First-principles data

With r2SCAN, we obtain for YScN2 (space group Pmmm) (remark: without LO-TO splitting) a top zone-centre optical mode of 623 cm-1.